[r²SCAN] Li7Ba2 in #166: energy above hull = 11 meV/atom, cohesive energy = 1.67 eV/atom, states at Fermi level = 0.65 per eV per atom, unenhanced Sommerfeld coefficient = 13.86 mJ/(mol K²), density = 1.88 g/cm³
[r²SCAN] Li2Mg8Ni in #12: energy above hull = 20 meV/atom, cohesive energy = 2.00 eV/atom, states at Fermi level = 0.34 per eV per atom, unenhanced Sommerfeld coefficient = 8.8 mJ/(mol K²), density = 2.06 g/cm³
[r²SCAN] BaTa5O8 in #83: energy above hull = 5 meV/atom, cohesive energy = 7.36 eV/atom, states at Fermi level = 0.13 per eV per atom, unenhanced Sommerfeld coefficient = 4.2 mJ/(mol K²), density = 10.82 g/cm³, formation energy with spin-orbit coupling = -2.742 eV/atom
[PBEsol+DMFT at 600 K with a fixed double counting] Ti3C2 MXene in #194: magnetic ions' share of the states at the poorer edge of the gap by DMFT, taken as 0 if there is no gap or a wide band sets it = 0.00 %, electronic heat capacity coefficient by DMFT = 3.75 mJ/(mol K²)
[r2SCAN+rVV10, harmonic] magnesium metaborate (MgB2O4) in #15: ratio of the lowest phonon gap's upper edge to its lower (1 if there is no gap) by r2SCAN = 1, zero-point energy by r2SCAN = 116.8 meV per atom, vibrational entropy at 298 K by r2SCAN = 62.3 J/(mol K)
[r²SCAN] TaW2 in #12: energy above hull = 24 meV/atom, cohesive energy = 8.06 eV/atom, states at Fermi level = 0.39 per eV per atom, unenhanced Sommerfeld coefficient = 2.76 mJ/(mol K²), density = 18.43 g/cm³, formation energy with spin-orbit coupling = -0.093 eV/atom
[r²SCAN] PtGaO4 in #109: isochoric heat capacity (50 K) = 11.4 J/(mol K), isochoric heat capacity (100 K) = 39.0 J/(mol K), isochoric heat capacity (200 K) = 81.6 J/(mol K), isochoric heat capacity (298 K) = 107.4 J/(mol K), isochoric heat capacity (600 K) = 136.2 J/(mol K), isochoric heat capacity (1000 K) = 144.6 J/(mol K)
[PBEsol+DMFT] (11-20) CrTi2MoN4 surface in #156, 4.2 Å slab: electronic heat capacity coefficient γ = 22.536 mJ/(mol K²)
[r²SCAN] HfNiRh2 in #123: energy above hull = 2 meV/atom, cohesive energy = 6.17 eV/atom, states at Fermi level = 0.76 per eV per atom, unenhanced Sommerfeld coefficient = 7.16 mJ/(mol K²), density = 12.82 g/cm³, formation energy with spin-orbit coupling = -0.693 eV/atom
[r²SCAN] YScZr2N4 in #74: energy above hull = 28 meV/atom, cohesive energy = 6.85 eV/atom, states at Fermi level = 0.24 per eV per atom, unenhanced Sommerfeld coefficient = 4.48 mJ/(mol K²), density = 6.20 g/cm³
[r²SCAN] AgCu2SbSe4 in #121: energy above hull = 15 meV/atom, cohesive energy = 3.12 eV/atom, states at Fermi level = 0.05 per eV per atom, unenhanced Sommerfeld coefficient = 0.96 mJ/(mol K²), density = 5.78 g/cm³, formation energy with spin-orbit coupling = -0.205 eV/atom
[r²SCAN] SrMg2In3 in #63: energy above hull = 82 meV/atom, cohesive energy = 2.36 eV/atom, states at Fermi level = 0.33 per eV per atom, unenhanced Sommerfeld coefficient = 4.62 mJ/(mol K²), density = 4.81 g/cm³
[r2SCAN+rVV10, harmonic] TlIn2F7 in #12: ratio of the lowest phonon gap's upper edge to its lower (1 if there is no gap) by r2SCAN = 1, zero-point energy by r2SCAN = 44.0 meV per atom, vibrational entropy at 298 K by r2SCAN = 302 J/(mol K)
[r2SCAN+rVV10] amorphous germanium-arsenic-tellurium-selenium (44 at.% Ge, 8 at.% As, 17 at.% Te and 31 at.% Se) (remark: a learned potential made the glass): vibrational entropy at 300 K = 4.96 k_B per atom, zero-point energy = 25.4 meV/atom
[r²SCAN] Cu3S2Cl2 in P2/m: energy above hull = 29 meV/atom, cohesive energy = 3.35 eV/atom, states at Fermi level = 0.34 per eV per atom, unenhanced Sommerfeld coefficient = 5.60 mJ/(mol K²), density = 4.26 g/cm³
[PET-MAD, harmonic, at constant volume, on a structure that the potential relaxed and DFT didn't] Cu4(SO4)Te in P4/n: harmonic heat capacity at 298 K by a learned potential = 196 J/(mol K)
[r²SCAN] Ti2In5 in P4/mbm: vibrational entropy (50 K) = 33.6 J/(mol K), vibrational entropy (100 K) = 102.9 J/(mol K), vibrational entropy (200 K) = 204.4 J/(mol K), vibrational entropy (298 K) = 270.2 J/(mol K), vibrational entropy (600 K) = 389.2 J/(mol K), vibrational entropy (1000 K) = 478.1 J/(mol K)
[PBEsol+DMFT] Ta5Ru in #12, (001) plane strained biaxially by -1.5%: electronic heat capacity coefficient γ = 10.452 mJ/(mol K²)
[r²SCAN] BaCa2Mg2Ga2 in #166: energy above hull = 35 meV/atom, cohesive energy = 2.51 eV/atom, states at Fermi level = 0.36 per eV per atom, unenhanced Sommerfeld coefficient = 5.95 mJ/(mol K²), density = 3.20 g/cm³
[r²SCAN] MgHfZn6 in #38: energy above hull = 51 meV/atom, cohesive energy = 2.26 eV/atom, states at Fermi level = 0.31 per eV per atom, unenhanced Sommerfeld coefficient = 5.76 mJ/(mol K²), density = 7.84 g/cm³, formation energy with spin-orbit coupling = -0.145 eV/atom
[r²SCAN] zinc orthosilicate-V (Zn2SiO4): vibrational entropy (50 K) = 5.6 J/(mol K), vibrational entropy (100 K) = 27.3 J/(mol K), vibrational entropy (200 K) = 77.7 J/(mol K), vibrational entropy (298 K) = 122.5 J/(mol K), vibrational entropy (600 K) = 223.3 J/(mol K), vibrational entropy (1000 K) = 306.6 J/(mol K); vs expt.: Zn2SiO4 (willemite, R-3): standard entropy = 31.4 cal/(mol K) (298 K)
[r²SCAN] Ta5Mo4Cr in #123: energy above hull = 41 meV/atom, cohesive energy = 6.71 eV/atom, states at Fermi level = 0.69 per eV per atom, unenhanced Sommerfeld coefficient = 16.3 mJ/(mol K²), density = 13.64 g/cm³, formation energy with spin-orbit coupling = -0.135 eV/atom
[r²SCAN] Sc3ZrTi in #38: energy above hull = 78 meV/atom, cohesive energy = 4.42 eV/atom, states at Fermi level = 0.87 per eV per atom, unenhanced Sommerfeld coefficient = 10.25 mJ/(mol K²), density = 3.97 g/cm³
[r²SCAN] potassium metathioborate (KBS2) in #167: isochoric heat capacity (50 K) = 29.6 J/(mol K), isochoric heat capacity (100 K) = 50.4 J/(mol K), isochoric heat capacity (200 K) = 69.6 J/(mol K), isochoric heat capacity (298 K) = 79.6 J/(mol K), isochoric heat capacity (600 K) = 92.4 J/(mol K), isochoric heat capacity (1000 K) = 96.8 J/(mol K)